K2TlTaSe4 (I-42m) / MACE-MPA-0+D3(BJ) (machine-learned potential) / formation energy -0.96 eV per atom
CsTl2WBr8 (P2/m) / r2SCAN+U+rVV10 / formation energy -0.88 eV per atom
chalcopyrite magnesium germanium phosphide / HSE06+D3 / formation energy -0.37 eV per atom
ScHfPTe (R3m) / r2SCAN / formation energy -1.33 eV per atom
Cd4SnTe5 (Imm2) / PBEsol / formation energy -0.28 eV per atom
ZrMoO5 (P-1) / r2SCAN+rVV10 / formation energy -2.79 eV per atom
Cu2ZnSiTe2Se2 (C2) / HSE06 / formation energy -0.42 eV per atom
HfZr2TiN2 (Amm2) / SevenNet-0 (machine-learned potential) / formation energy -1.24 eV per atom
Rb4CdP2 (R-3m) / r2SCAN+SOC / formation energy -0.45 eV per atom
Ba3CdRuO6 (R-3c) / r2SCAN / formation energy -2.23 eV per atom
RuAuZn (P4/nmm) / r2SCAN / formation energy -0.11 eV per atom
Ba3CaBiTe2Br (Immm) / PBEsol / formation energy -1.59 eV per atom
ZrTi2Co (Cmcm) / r2SCAN / formation energy -0.16 eV per atom
LiCr2AsO6 (R3) / r2SCAN+U / formation energy -2.07 eV per atom
LiHfCoGe (F-43m) / RPA@r2SCAN (remark: doubtful: it includes the strain energy of another functional's geometry) / formation energy -0.49 eV per atom
PbO (P4/nmm) / r2SCAN, corrected for spin-orbit coupling / formation energy -1.13 eV per atom; vs measured: formation enthalpy -218.99 kJ/mol (α, red, tetragonal, 298.15 K)